- La2AuAgSb4 (space group P-4m2): revPBE unit cell volume 220.7 Å³, number of atoms in the cell 8
- Hf4Ta3MoNb4 (space group I4mm): GGA-PBEsol unit cell volume (24 atoms) 445.5 Å³
- galenobismutite (PbBi2S4): r2SCAN+rVV10 volume of the unit cell (Z = 4) 697.5 Å³, volume per atom 24.91 Å³
- half-Heusler VRuSb (space group F-43m): r²SCAN cell volume 216.8 Å³, number of formula units Z 4, volume per atom 18.07 Å³
- Zr2Fe3Ga (space group P63/mmc): GGA-PBE conventional cell volume 178.6 Å³, number of atoms in the cell 12
- α-PbO: r2SCAN+rVV10 volume of the conventional unit cell (Z = 2) 79.32 Å³
- TmCuTe2 (space group P3m1): r²SCAN volume of the conventional unit cell (4 atoms) 110.2 Å³
- LaCoSn6 (space group P4/mmm): r2SCAN+rVV10 unit-cell volume (Z = 1) 207.0 Å³, volume per atom 25.88 Å³
- BaMgSbF (space group P4/nmm): MS-PBEl unit-cell volume (Z = 2) 214.6 Å³
- MgCdHg3S5 (space group Imm2): r²SCAN volume of the conventional unit cell 503.7 Å³, number of formula units Z 2
- BiRuTi2O6 (space group R3): AM05 unit-cell volume (hexagonal axes, 30 atoms) 342.1 Å³
- CoNi2Si6 (space group Immm): MACE-MPA-0 (machine-learned potential) unit cell volume (Z = 2) 238.1 Å³, volume per atom 13.23 Å³
- Ti4Au4C3 (space group P-6m2): r²SCAN conventional cell volume (Z = 2) 300.1 Å³, volume per atom 13.64 Å³
- La4Os4AlGa (space group C2): PET-OMat-S (machine-learned potential) cell volume 457.4 Å³, number of formula units Z 2
- Cu2ZnSiSeSTe2 (space group Cm): r2SCAN+D3(BJ)-ATM unit cell volume (Z = 2) 361.2 Å³
- Al2SiS (space group I-42d): r²SCAN unit-cell volume 345.1 Å³, number of formula units Z 4
- Gd2SiI2 (space group R-3m): r²SCAN volume of the unit cell (hexagonal axes, Z = 3) 516.9 Å³
- calcite-type AlBO3 (space group R-3c): GGA-PBE unit-cell volume (hexagonal axes) 245.4 Å³, number of formula units Z 6
- SmTi2AlN (space group P4/mmm): GGA-PBEsol cell volume (5 atoms) 82.05 Å³
- In2NSb (space group R3m): PET-OMAD-S (machine-learned potential) unit-cell volume (hexagonal axes) 283.6 Å³, number of atoms in the cell 12
- TaSiN3 (space group C2/m): r²SCAN volume of the unit cell 215.8 Å³, number of formula units Z 4
- Mg2ZnCdTe4 (space group I-4): HSE unit cell volume 525.5 Å³, number of formula units Z 2, volume per atom 32.84 Å³
- CaYb2I6 (space group P42/m): r²SCAN unit cell volume 1046 Å³, number of formula units Z 2
- K2CdGeSe4 (space group I-4): r2SCAN+rVV10 cell volume V 476.8 Å³, number of atoms in the cell 16, volume per atom 29.80 Å³